Simulation summary

With HSE, we obtain for Al1 In5 P6 (space group R3) a volume of the conventional unit cell (hexagonal axes) of 888.5 Å³ and a number of formula units Z of 3.
Calculations on Cu (space group Fm-3m) with optB86b-vdW yield a volume of the conventional unit cell (4 atoms) of 46.65 Å³ and a volume per atom of 11.66 Å³.
Calculations on C1 Mo1 N1 Ru1 (space group P-6m2) with MACE-MPA-0 (machine-learned potential) yield a volume of the conventional unit cell of 80.03 Å³ and a number of formula units Z of 2.
Calculations on YInMn2O7 (space group Imma) with r2SCAN+rVV10 yield a volume of the conventional unit cell of 469.0 Å³ and a number of atoms in the cell of 44.
Calculations on Hf3 Ir2 Sb4 Zn1 (space group I-42d) with r²SCAN yield a volume of the conventional unit cell (40 atoms) of 819.6 Å³.
Calculations on Al1 O4 W1 (space group Cmmm) with vdW-DF-cx yield a volume of the conventional unit cell of 120.0 Å³ and a number of formula units Z of 2.
With GGA-PBE, we obtain for rock-salt InN (space group Fm-3m) a volume of the conventional unit cell (Z = 4) of 103.6 Å³ and a volume per atom of 12.95 Å³.
With r²SCAN, we obtain for Pd2 Y3 Zn4 (space group C2/m) a volume of the conventional unit cell of 357.1 Å³ and a number of atoms in the cell of 18.
With r²SCAN, we obtain for B6 Cr1 Gd1 Re1 (space group Imm2) a volume of the conventional unit cell (18 atoms) of 173.5 Å³.
With r²SCAN, we obtain for Ag2 Sc1 (space group I4/mmm) a volume of the conventional unit cell of 111.3 Å³ and a number of formula units Z of 2.
With optPBE-vdW, we obtain for C1 Hf1 N2 V2 (space group I4mm) a volume of the conventional unit cell of 122.2 Å³ and a number of atoms in the cell of 12.
With GGA-PBE, we obtain for B2 Se4 Sr1 (space group Cccm) a volume of the conventional unit cell of 651.0 Å³, a number of formula units Z of 4 and a volume per atom of 23.25 Å³.